With r2SCAN meta-GGA, we obtain for tetragonal YC2 a total magnetic moment per atom of 0.00 Bohr magnetons per atom.
Calculations on V4Co2N in Fd-3m with r2SCAN meta-GGA yield a total magnetic moment per atom of 0.48 Bohr magnetons per atom.
Calculations on K2CrF5 in C2/c with r²SCAN+U yield a total magnetic moment per atom of 0.00 Bohr magnetons per atom.
With r²SCAN+U+rVV10, we obtain for AlTiCl6 in P-31m a total magnetic moment per atom of 0.00 Bohr magnetons per atom.
Calculations on Al2VO5 in Cmcm with r²SCAN+U yield a total magnetic moment per atom of 0.12 Bohr magnetons per atom.
Calculations on Cu2Co2TeO6 in C2/m with r2SCAN meta-GGA yield a total magnetic moment per atom of 0.55 Bohr magnetons per atom.
With r²SCAN+U, we obtain for NiVSbO6 in P-31c a total magnetic moment per atom of 0.00 Bohr magnetons per atom.
Calculations on EuMoO4Cl in P-1 with r2SCAN meta-GGA yield a total magnetic moment per atom of 0.86 Bohr magnetons per atom.